crystal, space group, system, method, remark, result
Sr3CdBr6Cl2, "C2/m, monoclinic", -, r2SCAN+rVV10, -, E_hull 89 meV/atom; cohesive energy per atom 3.69 eV per atom; mass per unit volume 3.81 g cm⁻³
Cr2MoVN4, P-6m2, -1.5% biaxial strain in the (0001) plane, r²SCAN, -, DOS near E_F (about ±0.2 eV) 0.451 states/eV per atom; energy difference ΔE with respect to the unstrained lattice 9.021 meV/atom; mean in-plane stress σ_∥ (positive = tensile) -11.53 GPa
Tl2YInCl6, "R3, rhombohedral", -, r2SCAN+rVV10, -, EFG V_zz (Y) 1.11 ×10²¹ V/m²; asymmetry parameter of the electric field gradient at Y 0.00; EFG V_zz (In) 3.51 ×10²¹ V/m²; asymmetry parameter of the electric field gradient at In 0.00; In quadrupolar coupling constant C_Q (absolute value) 65.5 MHz; In NQR frequency ν_NQR (highest line) 10.9 MHz
Sr3AsN(121) surface, "Pnma, orthorhombic", "4 Sr termination above Sr, from the bulk band edges", r2SCAN+rVV10, "The ionisation energy lies outside the usual range, so it may be wrong", surface electron affinity χ 0.66 eV
CrRuPt2, "P4/mmm, tetragonal", -, r²SCAN, -, EFG V_zz (Cr) 1.02 ×10²¹ V/m²; asymmetry parameter of the electric field gradient at Cr 0.00; Cr quadrupolar coupling constant C_Q (absolute value) 3.71 MHz; Cr NQR frequency ν_NQR (highest line) 1.86 MHz; asymmetry parameter of the electric field gradient at Ru 0.00
KErSe2, "R-3m, rhombohedral", -, r2SCAN+rVV10 shifted to the HSE06 gap, 4f levels left out, direct absorption onset at α = 1 μm⁻¹ 3.70 eV; calculated absorption onset energy minus bandgap 0.95 eV; direct absorption onset at α = 10 μm⁻¹ 3.76 eV; direct absorption coefficient at 589 nm 0.00 per μm; photovoltaic efficiency limit of a 0.5 μm film from direct optical transitions 0.4 %
SrPd2AsP, "I4mm, tetragonal", -, r²SCAN, -, average volume per atom 18.7 Å³ per atom
Ti2MgZnGa2, "P-6m2, hexagonal", 1 + 1 superlattice, PET-MAD-S 1.6 (machine-learned potential), -, enthalpy of formation -0.26 eV per atom
SrIn2As2, "P63/mmc, hexagonal", -, HSEsol, -, elastic modulus C33 98.6 GPa; elastic modulus C44 32.7 GPa; elastic modulus C66 36.7 GPa
Pt3Ga, -, "(101) film, about 9 Å thick, with Pd for the outermost Pt", HSE06, -, DOS near E_F (about ±0.2 eV) 0.423 states/eV per atom
BaC6, "P63/mmc, hexagonal", -, r²SCAN, -, bulk elastic modulus 147 GPa
HgCdTe2, P-4m2, -, r2SCAN+rVV10, -, E_hull 5 meV/atom; cohesive energy per atom 2.10 eV per atom; mass per unit volume 6.80 g cm⁻³; spin-orbit-corrected formation energy per atom -0.338 eV per atom
ZnRhF5, "C2/c, monoclinic", "Li_Zn, in the growth that favours it most", r2SCAN with HSE06 band edges, further charges may be stable, "E_f(q = 0, E_F = E_VBM) -0.06 eV; E_f(q = -1, E_F = E_VBM) 1.33 eV"
Cd2Ge2AsP3, "C2, monoclinic", +2% uniaxial strain along [100], HSE06, -, maximum first-shell As–neighbour separation r_max 2.647 Å; mean ε_trans -0.575 %
Pd5GaAl2, Pbam, -, r²SCAN, -, Pd–Ga nearest-neighbor distance 2.51 Å; Pd–Al nearest-neighbor distance 2.58 Å
Fe2Cr3O12, "P-1, triclinic", -, r2SCAN+U, -, m*_h (15° off [1−10]) 7.3 mₑ; effective hole mass m_h parallel to [110] 16 mₑ
NiTeO3, "Pnma, orthorhombic", -, Boltzmann equation in r2SCAN+U, without scattering by spins, "lattice thermal conductivity anisotropy κ_max/κ_min at 300 K (r2SCAN+U, BTE) 1.10; smallest principal value of the lattice thermal conductivity tensor at 300 K from the Boltzmann transport equation with r²SCAN+U 4.39 W/(m K); average lattice thermal conductivity at 300 K from the Boltzmann transport equation with r2SCAN+U 4.56 W/(m K); κ_l,avg at T = 300 K and grain size d = 20 nm from r²SCAN+U 2.3 W/(m K)"
ReRhCoSi, "F-43m, cubic", -, MACE-MPA-0 (machine-learned potential), without LO-TO splitting, top zone-centre optical mode 188 cm-1
C8H18O4S4, C2/c, -, r2SCAN+rVV10, -, effective mass of electrons 16.00 mₑ
TlAgZrF6, "P312, trigonal", -, r²SCAN, -, hole effective mass along the c axis 41 mₑ
WCr4(110) surface, "I4/m, tetragonal", 13.7 Å film, r²SCAN, -, average distance from each atom to its closest neighbor 2.407 Å; geometric slab thickness excluding atomic radii 12.59 Å
CsBaVF6, "Imma, orthorhombic", -, HSE06, -, calculated smallest direct gap 3.83 eV
SrAu3Si2, "C2/m, monoclinic", -, r²SCAN, -, calculated E_g 0.00 eV
MgCrTi(PO4)3, "R3c, rhombohedral", -, r2SCAN+U, -, E_hull 4 meV/atom; mass per unit volume 3.17 g cm⁻³